DFT results

| Crystal | Symmetry | Method | Remark | Most imaginary phonon frequency [cm-1] |
|---|---|---|---|---|
| monoclinic GaBi2O5 | C2/c, monoclinic | DFT (r2SCAN) | has imaginary modes | -403 |